DFT results

Formula	Symmetry	Case	Theory	Remark	Mean electron mass [electron masses]	expt.
B4PAsSb2	R3m	-	mBJ	-	0.33	-
monoclinic Cs<sub>2</sub>HgBr<sub>4</sub>	P2<sub>1</sub>/c	-	r2SCAN+rVV10	-	0.65	-
Y2(CN2)NI	Cmmm	-	r2SCAN	-	0.68	-
monoclinic ordered Na<sub>1.5</sub>Li<sub>0.5</sub>PaS<sub>3</sub>	C2/m	-	r2SCAN	-	7.80	-
rhombohedral C<sub>12</sub>H<sub>18</sub>	R-3	-	r2SCAN+rVV10	-	3.90	-
C3H12TlN	R3m	at 3 GPa	rVV10	doubtful	2.44	-
monoclinic Ba<sub>2</sub>ZrTe<sub>4</sub>	P2<sub>1</sub>/m	-	r2SCAN+rVV10	-	0.96	-
triclinic CuFeBr<sub>2</sub>I<sub>2</sub>	P1	+2% (001) biaxial strain	r2SCAN	-	5.38	-
pyroxene CaCoGe<sub>2</sub>O<sub>6</sub>	-	-	r2SCAN+U	-	0.40	-
C7H14MnO12	P-1	-	r2SCAN+U+rVV10	-	18.00	-
CsUI6	R-3	-	r2SCAN+U	-	5.90	-
trigonal InSnTe<sub>3</sub>	P-31m	-	r2SCAN+rVV10	-	0.26	-
4H-SiC	-	[1-100]–[11-20] shear strain: +1.5%	MS2	-	0.36	unstrained SiC (4H, P63mc): electron mass 0.4 m_e (per valley with 3 valleys, used for Richardson constant on (0001))
cubic La<sub>3</sub>Au<sub>3</sub>Sb<sub>4</sub>	I-43d	-	PBEsol	-	0.29	-
tetragonal Rb<sub>2</sub>Cd<sub>2</sub>InCl<sub>7</sub>	I4/mmm	-	r2SCAN+rVV10	-	0.49	-
triclinic HfTe<sub>4</sub>Cl<sub>6</sub>	P-1	-	r2SCAN+rVV10	-	1.40	-